Calculated properties

- Ti2MnGa (P4/mmm): r²SCAN total magnetic moment 0.00 μB per formula unit
- triclinic Li₃RhH(C₆H₃O₃N)(C₆H₄O₃N)₃·4H₂O (P1, triclinic): r²SCAN+D4 total magnetic moment 0.00 μB per formula unit
- triclinic Rb₂K₂Co₃O₅ (P1̄, triclinic): r²SCAN total magnetic moment 0.00 μB per formula unit
- orthorhombic Na₄AuCoO₅ (Cmcm, orthorhombic): r²SCAN total magnetic moment 0.00 μB per formula unit
- L12 Mn₃Ge (Pm3̄m, cubic): PBEsol+SOC (remark: other calculations of this phase find no net moment) total magnetic moment 7.13 μB per formula unit
- monoclinic Y₅Ta₂O₁₂ (C2/m, monoclinic): r²SCAN+rVV10 total magnetic moment 0.00 μB per formula unit
- trigonal CoCuGa₂Ge (P3m1, trigonal): r²SCAN total magnetic moment 0.00 μB per formula unit
- DySc4 (I4/mmm): GGA-PBEsol (remark: another spin order may be lower) total magnetic moment 4.85 μB per formula unit
- monoclinic Y₂Ta₃Ge₄ (P2₁/c, monoclinic): r²SCAN total magnetic moment 0.00 μB per formula unit
- tetragonal VFeNi₂ (P4/mmm, tetragonal): TPSS (remark: doubtful) total magnetic moment 0.87 μB per formula unit
- PtNi (R-3m): HSE total magnetic moment 1.17 μB per formula unit
- orthorhombic Rh₂Si (Pnma, orthorhombic): r²SCAN total magnetic moment 0.00 μB per formula unit